DFT results

With band alignment in G0W0 (on r2SCAN's bands), we obtain for a (011)-oriented surface of K2NdBr5 [#62] (remark: about 0.6 eV more on a face of like energy; 4f levels left out) an IP (G0W0, most stable surface) of 8.14 eV and a surface one-shot GW electron affinity at the most stable facet of 1.39 eV.
Calculations on a (010)-oriented surface of MgAl2GeN4 [#31] with G₀W₀@r2SCAN, with the vacuum from r2SCAN (remark: about 0.4 eV less on a face of like energy) yield an IP (G0W0, most stable surface) of 7.09 eV and a surface one-shot GW electron affinity at the most stable facet of 1.61 eV.
With band alignment in G0W0 (on r2SCAN's bands), we obtain for a (010)-oriented surface of Tb(SeO3)I [#62] (remark: 4f levels left out) an IP (G0W0, most stable surface) of 8.16 eV and a surface one-shot GW electron affinity at the most stable facet of 2.47 eV.